Simulation summary

Calculations on AlGaCu2S4 (space group I-4) with hybrid DFT (HSE06) yield an ion-clamped dielectric constant of 5.89, a refractive index of 2.43, a double refraction of 0.009, a below-bandgap Fresnel reflectance of 0.173 and an optical polarizability of 21.9 Å³ per formula unit.
Calculations on In3YS6 (space group P2_1/m) with DFT (r2SCAN) yield an ion-clamped dielectric constant of 7.58, an ionic dielectric constant ε_ion of 12.5, a refractive index of 2.75, a double refraction of 0.124, a below-bandgap Fresnel reflectance of 0.218 and an optical polarizability of 35.7 Å³ per formula unit.
With hybrid DFT (HSE06), we obtain for Zn2B2O5 (space group P-1) an ion-clamped dielectric constant of 3.10, a refractive index of 1.76, a double refraction of 0.091, a below-bandgap Fresnel reflectance of 0.076 and an optical polarizability of 8.52 Å³ per formula unit.
With hybrid DFT (HSE06), we obtain for Ta3InO9 (space group P2_1/m) an ion-clamped dielectric constant of 4.72, a refractive index of 2.17, a double refraction of 0.067, a below-bandgap Fresnel reflectance of 0.137 and an optical polarizability of 20.7 Å³ per formula unit.
Experimentally, NaLi2PO4 (Pnma) has a refractive index of 1.533 (nalipoite, single crystal, at 589 nm, least principal value). With hybrid DFT (HSE06), we obtain for NaLi2PO4 (space group Pnma) an ion-clamped dielectric constant of 2.34, a refractive index of 1.53, a double refraction of 0.006, a below-bandgap Fresnel reflectance of 0.044 and an optical polarizability of 6.17 Å³ per formula unit.
Calculations on TlCsF3 (space group Fm-3m) with DFT (r2SCAN) (remark: has imaginary modes) yield an ion-clamped dielectric constant of 2.87, a refractive index of 1.69, a double refraction of 0.000, a below-bandgap Fresnel reflectance of 0.066, an optical polarizability of 10.1 Å³ per formula unit and a highest polar LO phonon frequency of 428 cm⁻¹.
With hybrid DFT (HSE06), we obtain for NaSrP (space group P-62m) an ion-clamped dielectric constant of 6.63, a refractive index of 2.57, a double refraction of 0.017, a below-bandgap Fresnel reflectance of 0.194 and an optical polarizability of 11.7 Å³ per formula unit.
Calculations on nickel(II) niobate (space group P4_2/mnm) with hybrid DFT (HSE06) yield an ion-clamped dielectric constant of 5.49, a refractive index of 2.34, a double refraction of 0.109, a below-bandgap Fresnel reflectance of 0.161 and an optical polarizability of 14.6 Å³ per formula unit.
Calculations on CrAlGaF6 (space group C2) with r²SCAN+U and HSE06 yield an ion-clamped dielectric constant of 2.30, an ionic dielectric constant ε_ion of 9.55, a refractive index of 1.52, a double refraction of 0.013, a below-bandgap Fresnel reflectance of 0.042 and an optical polarizability of 9.73 Å³ per formula unit.
With DFT (r2SCAN), we obtain for Sr2GeO4 (space group P21/c) an ion-clamped dielectric constant of 3.22, an ionic dielectric constant ε_ion of 8.94, a refractive index of 1.79, a double refraction of 0.034, a below-bandgap Fresnel reflectance of 0.081 and an optical polarizability of 10.6 Å³ per formula unit.
Calculations on SmLiP4O12 (space group C2/c) with DFT (r2SCAN) yield an ion-clamped dielectric constant of 2.61, an ionic dielectric constant ε_ion of 3.47, a refractive index of 1.61, a double refraction of 0.015, a below-bandgap Fresnel reflectance of 0.055 and an optical polarizability of 18.8 Å³ per formula unit.
With hybrid DFT (HSE06), we obtain for RuLuBa2O6 (space group Fm-3m) an ion-clamped dielectric constant of 5.12, a refractive index of 2.26, a double refraction of 0.000, a below-bandgap Fresnel reflectance of 0.150 and an optical polarizability of 19.6 Å³ per formula unit.
Calculations on NiGeTaO6 (space group P4_2nm) with hybrid DFT (HSE06) yield an ion-clamped dielectric constant of 5.75, a refractive index of 2.40, a double refraction of 0.230, a below-bandgap Fresnel reflectance of 0.169 and an optical polarizability of 13.5 Å³ per formula unit.
With HSE06, on the structure from r²SCAN+U, we obtain for CrP2O7 (space group P2_1) an ion-clamped dielectric constant of 3.63.
Calculations on TaLa3O7 (space group P-1) with DFT (r2SCAN) yield an ion-clamped dielectric constant of 4.42, an ionic dielectric constant ε_ion of 30.3, a refractive index of 2.10, a double refraction of 0.034, a below-bandgap Fresnel reflectance of 0.126 and an optical polarizability of 21.3 Å³ per formula unit.
Calculations on NaKSi2O5 (space group P2_1/c) with DFT (r2SCAN) yield an ion-clamped dielectric constant of 2.40, an ionic dielectric constant ε_ion of 3.92, a refractive index of 1.55, a double refraction of 0.008, a below-bandgap Fresnel reflectance of 0.046 and an optical polarizability of 9.24 Å³ per formula unit.
With hybrid DFT (HSE06), we obtain for Sr2BiRhO6 (space group C2/m) an ion-clamped dielectric constant of 7.58, a refractive index of 2.75, a double refraction of 0.196, a below-bandgap Fresnel reflectance of 0.218 and an optical polarizability of 22.1 Å³ per formula unit.
With hybrid DFT (HSE06), we obtain for SrZrTeO6 (space group P-31c) an ion-clamped dielectric constant of 3.26, a refractive index of 1.81, a double refraction of 0.210, a below-bandgap Fresnel reflectance of 0.083 and an optical polarizability of 13.7 Å³ per formula unit.
With DFT (r2SCAN), we obtain for Ba2MoO3F4 (space group Cc) an ion-clamped dielectric constant of 3.10, an ionic dielectric constant ε_ion of 11.3, a refractive index of 1.76, a double refraction of 0.181, a below-bandgap Fresnel reflectance of 0.076 and an optical polarizability of 15.4 Å³ per formula unit.
With PBEsol+U, we obtain for Pd2OF3 (space group Pm) an ion-clamped dielectric constant of 9.63, an ionic dielectric constant ε_ion of 2.96, a refractive index of 3.10, a double refraction of 0.428, a below-bandgap Fresnel reflectance of 0.263 and an optical polarizability of 13.6 Å³ per formula unit.
With DFT (r2SCAN), we obtain for Mo2Sr5N7 (space group P-1) an ion-clamped dielectric constant of 5.32, a min ω_opt(Γ) of 73 cm⁻¹, a maximum zone-center phonon frequency with LO-TO splitting of 870 cm⁻¹, a lowest IR-active phonon frequency of 73 cm⁻¹ and a static birefringence Δn(0) of 0.788.
Calculations on In5CuS8 (space group F-43m) with hybrid DFT (HSE06) yield an ion-clamped dielectric constant of 6.74, a refractive index of 2.60, a double refraction of 0.000, a below-bandgap Fresnel reflectance of 0.197 and an optical polarizability of 48.4 Å³ per formula unit.
Calculations on SnGa2MgAs4 (space group I-42m) with r²SCAN and r²SCAN+rVV10 yield an ion-clamped dielectric constant of 11.0, an ionic dielectric constant ε_ion of 2.28, a refractive index of 3.32, a double refraction of 0.046, a below-bandgap Fresnel reflectance of 0.288 and an optical polarizability of 36.5 Å³ per formula unit.
Calculations on Cr2CaBa2O6 (space group I4/mmm) with hybrid DFT (HSE06) yield an ion-clamped dielectric constant of 4.36, a refractive index of 2.09, a double refraction of 0.185, a below-bandgap Fresnel reflectance of 0.124 and an optical polarizability of 19.6 Å³ per formula unit.